Simulation summary

GGA-PBEsol run on In2Ga3Al2P7 (R3m, no. 160), +1.5% uniaxial strain along [1-100], other dimensions held finished: hole mass (harmonic mean over directions) = 0.267 m_e, energy relative to the unstrained cell = 2.038 meV/atom, uniaxial stress, positive in tension = 2.085 GPa
GGA-PBEsol run on orthorhombic MgSiN2 (Pna21), at 2 GPa finished: hole mass (harmonic mean over directions) = 1.401 m_e, median energy of the optical transitions = 8.816 eV
GGA-PBEsol run on MgCuGaTe3 (Cm) (remark: doubtful) finished: hole mass (harmonic mean over directions) = 0.175 m_e
MS-PBEl run on Al2SiSe (I-42d, no. 122) finished: hole mass (harmonic mean over directions) = 0.593 m_e
optB88-vdW run on RbF5 (I41/amd) finished: hole mass (harmonic mean over directions) = 0.500 m_e
r2SCAN+D3(BJ) run on HgI2Cl (P1) (remark: doubtful) finished: hole mass (harmonic mean over directions) = 1.853 m_e
TPSS run on Ge5S2Te3 (Cm, no. 8) finished: hole mass (harmonic mean over directions) = 0.352 m_e
WC run on BaSrSn2Se4 (P2/m, no. 10) (remark: doubtful) finished: hole mass (harmonic mean over directions) = 0.284 m_e
HSE06 hybrid DFT run on C8H32B6CrO2 (P2_1/c, no. 14), at 4.5 GPa (remark: not the ground state; doubtful: the run may have ended in a false, metastable or unconverged electronic or spin state) finished: hole mass (harmonic mean over directions) = 7.789 m_e, largest spin moment on one atom = 1.594 μB
r2SCAN meta-GGA run on PbCu2O2 (I4_1/amd, no. 141) (remark: doubtful) finished: hole mass (harmonic mean over directions) = 1.006 m_e
vdW-DF-cx run on Sr2TeSe2 (I4/mmm, no. 139) finished: hole mass (harmonic mean over directions) = 0.545 m_e
BEEF-vdW run on SrLi2O2 (I4_1/amd, no. 141) (remark: doubtful) finished: hole mass (harmonic mean over directions) = 1.867 m_e